Sr2Al2GeO7 (P21); r²SCAN (remark: signs depend on the cell's orientation); Pockels coefficient (r43): 0.51 pm/V; Pockels coefficient (r12): -0.29 pm/V; Pockels coefficient (r41): -0.29 pm/V; Pockels coefficient (r22): -0.27 pm/V; Pockels coefficient (r52): -0.12 pm/V; Pockels coefficient (r63): -0.10 pm/V
LaMoO4Br (Pc); r²SCAN (remark: signs depend on the cell's orientation); Pockels coefficient (r42): 2.51 pm/V; Pockels coefficient (r33): 1.36 pm/V; Pockels coefficient (r23): 0.78 pm/V; Pockels coefficient (r13): -0.41 pm/V; Pockels coefficient (r62): -0.07 pm/V; Pockels coefficient (r21): -0.06 pm/V
TaTeO5 (P1); r²SCAN (remark: signs depend on the cell's orientation); Pockels coefficient (r43): -1.79 pm/V; Pockels coefficient (r52): 1.72 pm/V; Pockels coefficient (r41): 1.27 pm/V; Pockels coefficient (r33): -1.01 pm/V; Pockels coefficient (r63): 0.73 pm/V; Pockels coefficient (r42): -0.68 pm/V
KSn4(PO4)3 (R3c); r²SCAN (remark: signs depend on the cell's orientation); Pockels coefficient (r13): 1.48 pm/V; Pockels coefficient (r51): 0.95 pm/V; Pockels coefficient (r33): 0.18 pm/V; Pockels coefficient (r22): -0.07 pm/V
ordered Mg0.5Zn0.5Te (R3m); r²SCAN and r²SCAN+rVV10 (remark: signs depend on the cell's orientation); Pockels coefficient (r33): -2.84 pm/V; Pockels coefficient (r22): 2.57 pm/V; Pockels coefficient (r13): 1.70 pm/V; Pockels coefficient (r51): 1.49 pm/V
ordered PbZr0.2Ti0.8O3 (Cmm2); r²SCAN (remark: signs depend on the cell's orientation); Pockels coefficient (r51): 18.7 pm/V; Pockels coefficient (r42): 17.8 pm/V; Pockels coefficient (r13): 7.67 pm/V; Pockels coefficient (r23): 7.60 pm/V; Pockels coefficient (r33): 3.41 pm/V
TeSe4 (Cc); r²SCAN and r²SCAN+rVV10 (remark: signs depend on the cell's orientation); Pockels coefficient (r21): -4.66 pm/V; Pockels coefficient (r51): -4.60 pm/V; Pockels coefficient (r23): 3.96 pm/V; Pockels coefficient (r42): 3.15 pm/V
Ba4CaCu2O6(CO3) (Amm2); r²SCAN (remark: signs depend on the cell's orientation); Pockels coefficient (r13): 0.97 pm/V; Pockels coefficient (r51): 0.76 pm/V; Pockels coefficient (r33): -0.53 pm/V; Pockels coefficient (r42): 0.17 pm/V; Pockels coefficient (r23): 0.06 pm/V
Cd3BeS4 (P-43m); r²SCAN (remark: signs depend on the cell's orientation); Pockels coefficient (r41): -2.31 pm/V
K3SbS4 (Cmc21); r²SCAN and r²SCAN+rVV10 (remark: signs depend on the cell's orientation); Pockels coefficient (r13): -3.87 pm/V; Pockels coefficient (r51): -3.25 pm/V; Pockels coefficient (r42): 2.36 pm/V; Pockels coefficient (r23): 1.49 pm/V; Pockels coefficient (r33): -0.77 pm/V
ordered Cd0.875Zn0.125Te (F-43m); r²SCAN and r²SCAN+rVV10 (remark: signs depend on the cell's orientation); Pockels coefficient (r41): 5.30 pm/V
SrCaMgSbP (Cmc21); r²SCAN and r²SCAN+rVV10 (remark: signs depend on the cell's orientation); Pockels coefficient (r33): 2.64 pm/V; Pockels coefficient (r42): -0.83 pm/V; Pockels coefficient (r51): 0.63 pm/V; Pockels coefficient (r13): 0.39 pm/V; Pockels coefficient (r23): 0.02 pm/V